First-principles data

| Formula | Space group | Case | Theory | Result |
|---|---|---|---|---|
| Ba<sub>7</sub>Se<sub>5</sub>S | Cmcm, No. 63 | - | HSE06 | computed band gap 0.0 eV |
| RhPt<sub>2</sub>Cu<sub>4</sub>Ni | I4/mmm, No. 139 | (001)-plane biaxial strain: -1.5% | HSE06 | computed band gap 0.0 eV |
| SrGa2Ge | Pnma | - | r²SCAN | reflectance (450 nm) 53 %; reflectance (550 nm) 58 %; reflectance (633 nm) 59 %; reflectance (650 nm) 60 % |
| KSnAs(10-10) [P6<sub>3</sub>mc]/BaMg<sub>2</sub>Bi<sub>2</sub>(0001) [P-3m1] | - | - | r2SCAN+rVV10 with HSE06 band edges | conduction offset (film less substrate) 0.32 eV |